## anglesite (PbSO$_4$) in Pnma
r2SCAN+rVV10 results
cell volume (24 atoms): 312.2 Å³

## Sr4PdO6 in R-3c
DFT-r2SCAN results
conventional cell volume (hexagonal axes, Z = 6): 974.8 Å³